Simulation summary

According to DFT (PBEsol), Cs₂H₉RbZn₃ (space group R3̄m) has a conventional cell volume (hexagonal axes, Z = 3) of 619.6 Å³.

According to DFT (PBEsol), Al₅Ga (space group P6̄m2) has a volume of the conventional unit cell (Z = 1) of 98.98 Å³ and a volume per atom of 16.50 Å³.

According to r²SCAN+rVV10, CdP₄Zn (space group Pc) has a volume of the unit cell of 254.3 Å³ and a number of atoms in the cell of 12.

According to HSE06 hybrid DFT, TiV₄W (space group F4̄3m) has a unit cell volume of 337.6 Å³ and a number of formula units Z of 4.

At the PET-OMat-S (machine-learned potential) level, wurtzite-kesterite Cu₂S₄SiZn shows a volume of the conventional unit cell (16 atoms) of 293.9 Å³.

According to r²SCAN+U, Ba2Ni2ClF7 (space group P21/m) has a cell volume (24 atoms) of 372.2 Å³.

At the PBEsol+D3(BJ) level, Cd₃HgTe₄ (space group R3m) shows a unit cell volume (hexagonal axes) of 800.2 Å³ and a number of formula units Z of 3.

According to r²SCAN+rVV10, InK₂Se₄Tl (space group I4̄) has a cell volume V of 513.1 Å³, a number of formula units Z of 2 and a volume per atom of 32.07 Å³.

According to PET-OMat-S (machine-learned potential), YScSn (space group I4/mmm) has a conventional cell volume (Z = 4) of 320.3 Å³ and a volume per atom of 26.69 Å³.

At the r2SCAN meta-GGA level, AgCo₂Cu₂ (space group R3̄m) shows a unit cell volume (hexagonal axes) of 187.4 Å³ and a number of atoms in the cell of 15.

According to DFT (PBE), CHfNV (space group R3m) has a volume of the unit cell (hexagonal axes) of 126.2 Å³, a number of formula units Z of 3 and a volume per atom of 10.51 Å³.

At the MS1 level, GeO₈Sn₃ (space group Pmmm) shows a unit cell volume of 139.3 Å³ and a number of formula units Z of 1.

At the r2SCAN meta-GGA level, MgZn2O3 (space group I4/mmm) shows a volume of the unit cell (12 atoms) of 115.3 Å³ and a volume per atom of 9.611 Å³.

At the HISS level, HfN₄U₃ (space group Pm3̄m) (remark: doubtful) shows a unit cell volume of 115.6 Å³ and a number of formula units Z of 1.

According to DFT (PBEsol), PtTaW₂ (space group Fm3̄m) has a volume of the conventional unit cell of 256.4 Å³ and a number of atoms in the cell of 16.

According to DFT-LDA, AsIn₂Sb (space group P4̄m2) has a volume of the unit cell of 120.8 Å³, a number of atoms in the cell of 4 and a volume per atom of 30.21 Å³.